Calculated properties

Er3BeCrS7 in P6_3, #173 | r2SCAN | averaged Er self-IFC 125 N/m | averaged Be self-IFC 132 N/m | averaged Cr self-IFC 188 N/m | averaged S self-IFC 132 N/m
Pa-3 PdSb2(111) grown on P6_3/mmc MoTe2(0001) | r2SCAN+rVV10 | shortest film–substrate distance 2.68 Å
RbSbBrF3 in P-1 | HSE06 | calculated direct gap Eg^dir 4.94 eV | calculated band gap including spin-orbit coupling 4.69 eV | calculated lowest direct energy gap with spin–orbit effects 4.85 eV
SrZn11Al in C2/m | r2SCAN | second-order elastic constant C46 -1.0 GPa
vimsite (CaB2O2(OH)4) | r2SCAN | second-order elastic constant C46 -7.3 GPa
TiZn2 on top of 4H-SiC(000-1) | r2SCAN with HSE06 band edges (remark: this method failed its lab check) | Schottky barrier height for electrons 1.05 eV | Schottky barrier height for holes 2.08 eV
Pd2Bi3 in R-3c | r2SCAN+rVV10 | total DOS at the Fermi energy calculated with SOC 0.52 per eV per atom
YInO3 in P6_3/mmc, #194 | r2SCAN | bulk modulus B 159 GPa
Na3LiO2 in P-4m2 | DD-PBE0 | calculated bandgap energy 5.27 eV
K2Mg(H2P2O7)2·2H2O in P-1, electrons | HSE06 + SOC | Seebeck coefficient α for a doping density of 1e+18/cm³ at 300 K -410 uV/K | Seebeck coefficient α for a doping density of 1e+19/cm³ at 300 K -219 uV/K | Seebeck coefficient α for a doping density of 1e+20/cm³ at 300 K -72 uV/K
K3Ca(AsO4)2 in C2/m | r2SCAN | saturation magnetisation μ_0M_s 0.052 T
(10-1)-oriented TiSi39C40 surface in Pm, #6 | r2SCAN (remark: may be polar) | surface formation energy 3.55 J m-2
Cs3MnCl6 in I4/mmm | r2SCAN+U+rVV10 | minimum manganese–chlorine bond distance d_min 2.26 Å | minimum cesium–chlorine bond distance d_min 3.39 Å
cuspidine-type La4Ga2O9 | HSE06 | electronic dielectric constant 3.51 | optical refractive index 1.87 | birefringence magnitude 0.018 | reflectance in the transparent region below the gap 0.093 | optical polarizability 26.7 Å³ per formula unit
MgMo2O7 in C2, #5 | HSE06 | calculated direct gap Eg^dir 5.22 eV
C10H22Cl4Cu2N2 in P2_1/c, #14 | r2SCAN+rVV10 | me* (DOS) 1.9 m_e | conduction band effective density of states Nc at 300 K 6.6e+19 per cm³ | energy offset of the second conduction band from the first 0.01 eV | hole eff. mass 14 m_e | valence band DOS mass 13 m_e | effective density of states in the valence band at 300 K 1.2e+21 per cm³
amorphous Ge26Si5Se69 | r2SCAN+rVV10 (remark: a learned potential made the glass) | mean Born charge of Ge 2.32 e | mean Born charge of Se -1.04 e | mean Born charge of Si 2.29 e
Tb3CuSiS7 in P6_3, #173 | r2SCAN | electron effective mass in the ab plane 0.91 m_e | electron m* (∥ c) 0.68 m_e
SrCu9Ge4 in I4/mcm | r2SCAN | ε2 at 3 eV excluding the intraband (Drude) term 12 | ε2 at 5 eV excluding the intraband (Drude) term 7.1
I4/mmm Ba2ZrS4(001) grown on Fddd Sc2Te3(001) | r2SCAN+rVV10 | interfacial work of separation 0.52 J m-2 | shortest film–substrate distance 2.48 Å | dipole-induced potential shift at the interface -1.71 eV
C8H26Al2N4 in P-1 | mTASK | calculated bandgap energy 7.34 eV
AgRhGeS4 in Imma, #74, phosphorus-for-sulfur substitution (next to 1 Ag, 1 Ge and 2 Rh), 1 in 16 | r2SCAN | unit-cell edge length a 7.196 Å | length of lattice vector b 7.300 Å | c-axis length 10.05 Å | average bond length at the dopant site (4 nearest neighbors) 2.361 Å | relative change in volume per atom 0.213 %
SrAlF5 in P2_1/c, #14, hydrogen interstitial defect, in the growth that favours it most | r2SCAN with HSE06 band edges | formation energy with the Fermi level at midgap 1.35 eV
F-43m GaN(110)/Pm-3m LaAlO3(110) junction | r2SCAN+rVV10 with HSE06 band edges | valence band offset ΔEv (positive if lower in LaAlO3) 1.68 eV | conduction band offset ΔEc (positive if lower in LaAlO3) -0.18 eV
YMnIrSi2 in I-4m2, #119 | r2SCAN | distance between nearest silicon atoms 2.40 Å | minimum iridium–silicon bond distance d_min 2.42 Å | minimum manganese–silicon bond distance d_min 2.42 Å | minimum yttrium–silicon bond distance d_min 3.05 Å
VRuRh6 in P4/mmm, #123 | r2SCAN | logarithmic volume derivative of the magnetic moment 3.67 | bulk modulus (K) 271 GPa
Ta6Rh5Pd in Immm, #71 | r2SCAN | mean imaginary part of the interband dielectric function from 800 to 2500 nm 27
MgGa2S4 in P-42m, #111 | r2SCAN | ΔE_hull 23 meV/atom | cohesion energy 3.80 eV per atom | density 3.15 g/cm^3
La2Rh4PdGe3 in P-4m2, #115 | r2SCAN | ε1 at 633 nm -2.2 | optical dielectric constant (imaginary part, 633 nm) 20
(110)-oriented Ca2Ti3O8 surface in C2/m, #12, top layer O, then O and CaTi | r2SCAN | E − E_VBM of occupied surface states 0.14 eV | mean in-plane tensile surface stress 0.5 N/m
cassiterite (SnO2), tin vacancy | HSE06 (remark: v_Sn can rearrange into a lower defect) | total magnetization for charge state q = -3 1 μ_B
PbZnNiO4 in Imma, #74 | r2SCAN+U | ΔE_hull 13 meV/atom | density 7.77 g/cm^3 | SOC-corrected formation energy -1.262 eV per atom